{"formula": "monoclinic Ga4In2N4SbP", "sg": "#8", "xc": "HSE06", "volume of the conventional unit cell (Z = 2) [Å³]": 384.2}
{"formula": "ScInGa2N4", "sg": "Cm", "xc": "HSE12s", "volume of the unit cell (16 atoms) [Å³]": 169.6}
{"formula": "CsMg2Au2", "sg": "I4/mmm", "xc": "PBE", "unit cell volume [Å³]": 314.6, "number of formula units Z": 2, "volume per atom [Å³]": 31.46}
{"formula": "cubic Cu3Mg", "sg": "#221", "xc": "HSE06", "volume of the unit cell (4 atoms) [Å³]": 54.05}
{"formula": "orthorhombic CSi5", "sg": "#44", "xc": "PBE", "conventional cell volume [Å³]": 201.2, "number of formula units Z": 2}
{"formula": "monoclinic TlIn4S5Br", "sg": "#11", "xc": "r2SCAN", "volume of the unit cell (22 atoms) [Å³]": 550.4}
{"formula": "Zn6TiO8", "sg": "Fm-3m", "xc": "PBEsol+U", "unit cell volume [Å³]": 617.2, "number of atoms in the cell": 60, "volume per atom [Å³]": 10.29}
{"formula": "monoclinic InSb2Se4Br", "sg": "#12", "xc": "r²SCAN+D4", "volume of the conventional unit cell (32 atoms) [Å³]": 894.7}
{"formula": "orthorhombic Tl2Pd3Se4", "sg": "#69", "xc": "PBEsol", "unit cell volume (36 atoms) [Å³]": 827.1, "volume per atom [Å³]": 22.98}
{"formula": "tetragonal NbMoAl6", "sg": "#123", "xc": "r2SCAN", "volume of the unit cell (Z = 1) [Å³]": 122.7, "volume per atom [Å³]": 15.34}
{"formula": "γ′-Fe3NiN", "xc": "PBE", "unit cell volume [Å³]": 53.81, "number of atoms in the cell": 5}
{"formula": "trigonal TaHf5CN5", "sg": "#156", "xc": "PBEsol", "unit-cell volume [Å³]": 136.6, "number of atoms in the cell": 12, "volume per atom [Å³]": 11.38}
{"formula": "monoclinic MoW3Sb6", "sg": "#8", "xc": "PBEsol", "cell volume [Å³]": 416.5, "number of formula units Z": 2, "volume per atom [Å³]": 20.82}
{"formula": "SnNI", "sg": "P4/nmm", "xc": "vdW-DF2", "unit cell volume (Z = 2) [Å³]": 159.9}
{"formula": "Tm4Ag7In5", "sg": "P-43m", "xc": "PBE", "unit-cell volume (16 atoms) [Å³]": 342.2}
{"formula": "monoclinic Sc6TeS4", "sg": "#12", "xc": "MACE-MPA-0 (machine-learned potential)", "cell volume V [Å³]": 436.0, "number of formula units Z": 2}